## TiO<sub>2</sub> [P4<sub>2</sub>/mnm, tetragonal], on the lattice of SnO2
GGA-PBEsol results
bulk modulus B: 88 GPa
lab value: unstrained TiO2 (rutile, P42/mnm): bulk modulus = 216 GPa (298 K)

## Rb<sub>2</sub>LiNpCl<sub>6</sub> [C2/m, monoclinic]
r²SCAN+U results
mean Bader charge on rubidium atoms: 0.89 e
mean Bader charge on lithium atoms: 0.92 e
mean Bader charge on neptunium atoms: 2.08 e
mean Bader charge on chlorine atoms: -0.80 e

## Ti<sub>4</sub>SnC<sub>2</sub>P [P-6m2, hexagonal]
r²SCAN results
interband contribution to ε<sub>2</sub> at 0.5 eV: 55
interband contribution to ε<sub>2</sub> at 0.75 eV: 32
interband contribution to ε<sub>2</sub> at 1 eV: 27
interband contribution to ε<sub>2</sub> at 1.25 eV: 28
interband contribution to ε<sub>2</sub> at 1.5 eV: 31
interband contribution to ε<sub>2</sub> at 2 eV: 19

## Ti<sub>8</sub>NiHg<sub>3</sub> [P4/mmm, tetragonal]
HSE results
remark: doubtful: it includes the strain energy of another functional's geometry
formation energy from the elements: -0.16 eV/atom

## Nb<sub>5</sub>Si<sub>3</sub> [I4/mcm, tetragonal]
HSE results
formation energy from the elements: -0.82 eV/atom
lab value: formation enthalpy = -451.9 kJ/mol (tetragonal, 298 K)

## PtZn<sub>2</sub> [Immm, orthorhombic]
r²SCAN results
L*: 82
a*: 0.00
CIE 1976 b* coordinate: 14
C* value in CIELAB color space: 14

## CuAgCl<sub>2</sub> [P-4m2, tetragonal]
DFT-LDA results
V/N: 20.8 A^3/atom

## C<sub>18</sub>H<sub>16</sub>BrNO<sub>4</sub> [P2<sub>1</sub>, monoclinic]
r²SCAN+rVV10 shifted to the HSE06 gap results
static index of refraction (electronic only): 1.74
high-frequency relative permittivity: 3.01
real part of the complex refractive index at 589 nm: 1.77
long-wavelength birefringence: 0.140
birefringence Δn at 589 nm: 0.156
Abbe's number: 25

## SrCu2As2 [I4/mmm]
r²SCAN results
partial DOS of Sr 4d states at E<sub>F</sub> per eV and Sr atom: 0.20
partial DOS of Cu 3d states at E<sub>F</sub> per eV and Cu atom: 0.14
partial DOS of As 4s states at E<sub>F</sub> per eV and As atom: 0.039
partial DOS of As 4p states at E<sub>F</sub> per eV and As atom: 0.48

## Ra2La2NiW2O12 [R-3m]
r²SCAN+U results
electron effective mass m*: 2.60 m_0

## Cs<sub>2</sub>Li<sub>2</sub>ZrTe<sub>4</sub> [C222, orthorhombic]
r²SCAN+rVV10 results
energy above the convex hull: 0.0 meV atom⁻¹
cohesive energy: 3.55 eV/atom
density ρ: 4.36 g cm⁻³
E<sub>form</sub> (SOC): -1.237 eV/atom

## Ba<sub>4</sub>SnTe<sub>5</sub> [I4, tetragonal]
r²SCAN+rVV10 shifted to the HSE06 gap results
refractive index at 589 nm (E ⊥ c): 2.91
index of refraction along c at a wavelength of 589 nm: 2.93